## Au₄MgSc₂Sr [R3̄m]
DFT (r2SCAN) results
Sr 4d projected DOS at the Fermi level (states/eV per Sr atom): 0.67
Sc 3d projected DOS at the Fermi level (states/eV per Sc atom): 1.08
Au 5d projected DOS at the Fermi level (states/eV per Au atom): 0.064

## GaRuEu [P4/nmm], Mössbauer hyperfine parameters of 151Eu
DFT (r2SCAN) results
δ(Eu) relative to EuF₃: -5.1 mm/s
Eu Mössbauer quadrupole coupling constant e²qQ: -0.68 mm/s
EFG tensor eigenvalue Vzz for Eu: -0.54 ×10²¹ V/m²
η of the EFG at Eu: 0.00

## CrCeSr₂O₆ [P2₁/c]
r²SCAN+U results
out-of-plane (⊥ ab) electron effective mass m*: 6.6 mₑ
effective electron mass in the b direction: 18 mₑ

## NiC₂O₄ [P2₁/c]
r²SCAN+U results
rms displacement of O along the a axis at 298 K: 0.070 Å
√⟨u_b²⟩ of O at 298 K: 0.094 Å
u_rms of O along c at 298 K: 0.095 Å

## Rh₅Mg₄Y [P4/mmm]
DFT (r2SCAN) results
ratio of absorption cross-section to particle volume for a small sphere suspended in water at wavelengths of 400 to 700 nm: 24 μm²/μm³
ratio of absorption cross-section to particle volume for a small sphere suspended in water at wavelengths of 700 to 1350 nm: 5.9 μm²/μm³

## MoMn₂MgO₆ [Pna2₁]
r²SCAN+U results
ρ_calc: 4.68 g/cc
energy relative to competing phases: 58 meV/atom

## Ba5Cd2Sb4O2 [C2/m]
r²SCAN with spin–orbit coupling results
remark: The undoped crystal's own electrons and holes change the coefficient by 10 μV/K or more up to 10¹⁸ per cm³ at 300 K, up to 10²⁰ at 600 K and up to 10²⁰ at 900 K, and the second set's often at heavier doping and lower temperature too. Those values, of which some even have their sign reversed, hang on the gap, and on giving electrons and holes the same relaxation time. r2SCAN usually makes a gap too narrow. HSE06 gives these bands a gap of 0.37 eV
intrinsic Seebeck coefficient along the direction of highest electrical conductivity at 300 K: -13 μV K⁻¹
intrinsic Seebeck coefficient along the direction of highest electrical conductivity at 600 K: -79 μV K⁻¹
intrinsic Seebeck coefficient along the direction of highest electrical conductivity at 900 K: -93 μV K⁻¹
S (undoped, second-best conducting axis, 300 K): 118 μV K⁻¹
S (undoped, second-best conducting axis, 600 K): -245 μV K⁻¹
S (undoped, second-best conducting axis, 900 K): -202 μV K⁻¹

## BeCN₂ [I4̄m2], native Be interstitial
r²SCAN with HSE06 band edges results
remark: further charges may be stable
ε(2+/0) − Ev: 1.60 eV
Ec − ε(2+/0): 3.41 eV

## NiCo₃Fe₄ [Pmmm], neutral missing Co atom (8-fold site), supercell size: 32 atoms
DFT-PBEsol results
average outward displacement of the defect's nearest neighbors: -0.096 Å
largest displacement of a host atom: 0.103 Å

## In₂CaAs [P4/mmm]
HLE17 results
average DOS within approximately ±0.2 eV of the Fermi level: 0.350 states/eV per atom
Fermi velocity averaged over the Fermi surface: 8.021 10⁵ m/s

## La2TiIr4Ga3 [P-4m2]
DFT (r2SCAN) results
rigidity modulus: 38.4 GPa
Young modulus: 106 GPa
Poisson's ratio ν: 0.38
ρ_calc: 11.3 g/cc
bulk modulus of elasticity: 141 GPa
universal anisotropy: 0.33

## Ru₂Lu₂O₇ [Fd3̄m], at a temperature of 300 K
DFT (r2SCAN) results
median free path ℓ of the phonons that carry heat: 48 nm
median group velocity of heat-carrying phonons: 3.0 km/s
thermal-conductivity-weighted median phonon lifetime: 15 ps

## SnCaSeO₆ [P312]
DFT-PBEsol results
static dielectric constant ε0: 10.6

## TiCs₆S₄ [P6₃mc]
r²SCAN+rVV10 results
ΔE to next VB (same spin): 0.12 eV

## Gd3AlO [Pm-3m]
DFT (r2SCAN) results
enthalpy of formation: -1.43 eV per atom

## HP2-SiS2 [P21/c], S on Si's site, site 4e at 0.2 0.13 0.66, in the growth that favours it most
r²SCAN with HSE06 band edges results
energy of formation for net charge +2 with the electron chemical potential at the VBM: 0.13 eV
energy of formation for net charge +1 with the electron chemical potential at the VBM: 1.13 eV
energy of formation for net charge 0 with the electron chemical potential at the VBM: 2.28 eV
energy of formation for net charge -1 with the electron chemical potential at the VBM: 4.62 eV
energy of formation for net charge -2 with the electron chemical potential at the VBM: 7.31 eV